DFT results

crystal  space group  case  method  result
ScIn2AlN4  P4/mmm  -  AK13  average electronic part of the relative permittivity 7.526; orientationally averaged refractive index in the long-wavelength limit 2.743
MgNb2O4  Pbcm  electrons in the conduction band  r²SCAN + spin-orbit coupling  600 K Seebeck coefficient when doped to 1e+18 carriers per cubic centimeter -723 μV K⁻¹; 600 K Seebeck coefficient when doped to 1e+19 carriers per cubic centimeter -525 μV K⁻¹; 600 K Seebeck coefficient when doped to 1e+20 carriers per cubic centimeter -328 μV K⁻¹; 600 K Seebeck coefficient when doped to 1e+21 carriers per cubic centimeter -143 μV K⁻¹